DFT results

RuCo4AlSi4 in Amm2, No. 38 | PBEsol | density 7.167 g cm⁻³ | average distance from each atom to its closest neighbor 2.375 Å | unit-cell parameter a 2.842 Å | length of lattice vector b 3.947 Å | c-axis length 19.67 Å | average bond length from Al to its 8 closest atoms 2.455 Å
Tm5Pt3 in P63/mcm, No. 193 | r²SCAN | density 13.18 g cm⁻³ | formation energy with respect to competing phases 32 meV/atom | Fermi-level density of states 0.80 per eV per atom
La2AgCu3 in Pmm2, No. 25 | HSE06 | density of states within about 0.2 eV of the Fermi energy 0.532 states/eV per atom
LaCo3Ga2(10-10) in P6/mmm, No. 191 | r²SCAN | surface energy γ 1.47 J m⁻²
AgNiP4O12 in C2/c, No. 15 | r2SCAN+U | V/N 12.4 A^3/atom
Cs2PdF6 in Fm-3m | r2SCAN with spin–orbit coupling | depth of the split-off band below the valence-band maximum 0.11 eV | SOC-induced valence-band spin splitting 0.00 meV | valence-band spin-splitting constant 0.00 eV Å | energy separation of the spin-split conduction bands 0.00 meV | linear spin-splitting coefficient of the conduction band 0.00 eV Å
RbTlNiBr6 in P312, No. 149 | r2SCAN+U+rVV10 | mean net atomic charge of Rb from Bader analysis 0.86 e | mean net atomic charge of Tl from Bader analysis 1.17 e | mean net atomic charge of Ni from Bader analysis 1.04 e | mean net atomic charge of Br from Bader analysis -0.51 e
Mg4NbRh5 in P4/mmm | r²SCAN (remark: metallic, and in good metals electrons carry most of the heat) | Pugh ratio (K/G) 2.09 | v_l 5.30 km/s | transverse sound velocity 2.87 km/s | mean acoustic wave velocity 3.20 km/s | Θ_D 385 K | κ_min 1.0 W/m·K
barium lithium orthosilicate in I-42m, No. 121, keeping the Li2BaGeO4 lattice | PBEsol | directionally averaged hole effective mass (harmonic mean) 1.301 m_0 | isotropic shear modulus μ (Hill approximation) 31.42 GPa | E_VRH 82.18 GPa | C11 116.3 GPa | C12 62.76 GPa
Al4NPAs2 in P-42m, No. 111 | PET-MAD-S 1.6 (machine-learned potential) | V/N 18.4 A^3/atom
ZrCo3Si2 in P6/mmm | r²SCAN | Drude plasma frequency 4.64 eV | √⟨v_F²⟩ 4.91 ×10⁵ m/s | figure of merit ρ_0λ 11.5 ×10⁻¹⁶ Ω m² | lowest free-carrier plasma energy 2.90 eV | maximum plasma frequency 6.91 eV | resistivity–mean free path product along the best axis 5.54 ×10⁻¹⁶ Ω m²
manganese disilicide(1 0 0) in P4/mmm, No. 123, terminated by half a layer of Si, with Mn beneath | r²SCAN | electron work function 4.17 eV
Zr19TiSnSb12N3 in P312, No. 149 | PBEsol | density 7.90 g cm⁻³ | formation energy with respect to competing phases 48 meV/atom | Fermi-level density of states 0.57 per eV per atom
Te2SO7 in Pmn21, No. 31, C_{O}, at (0, 0.36, 0.22), Wyckoff 2a | r2SCAN+rVV10 with HSE06 band edges (remark: The perfect crystal gains by a distortion that a defect or a carrier set off in another calculation, so it is probably unstable at 0 K, and these numbers are for the undistorted form) | number of unpaired electrons (q = +2) 0.00 | number of unpaired electrons (q = +1) 1 | number of unpaired electrons (q = 0) 0.00 | number of unpaired electrons (q = -1) 1 | number of unpaired electrons (q = -2) 0.00
Rb2MnHCl6 in I4/mmm, No. 139 | r2SCAN+U+rVV10 | calculated energy gap 1.43 eV
ordered Sn0.5Ge2.5C in Cmm2, No. 35, under an applied pressure of 8 GPa | HSE12s (remark: doubtful: the cell's symmetry or starting geometry may have kept it from a lower structure) | V/N 16.6 A^3/atom